Simulation summary

When Mn2FeGa (Imm2) is calculated with r2SCAN, the Mn–Fe nearest-neighbor distance is 2.54 angstrom, the Fe–Ga nearest-neighbor distance is 2.57 angstrom and the shortest Mn–Mn bond length is 2.57 angstrom.
When Ca2ZnIn3 (Cm) is calculated with r2SCAN, the Zn–In nearest-neighbor distance is 2.72 angstrom, the shortest In–In bond length is 2.89 angstrom and the Ca–In nearest-neighbor distance is 3.27 angstrom.
When Rh5Zn6Ga (Immm) is calculated with r2SCAN, the Rh–Zn nearest-neighbor distance is 2.50 angstrom and the Zn–Ga nearest-neighbor distance is 2.71 angstrom.
When K4LaNp3Te8 (R-3m) is calculated with r2SCAN+rVV10, the Np–Te nearest-neighbor distance is 3.18 angstrom, the La–Te nearest-neighbor distance is 3.22 angstrom and the K–Te nearest-neighbor distance is 3.48 angstrom.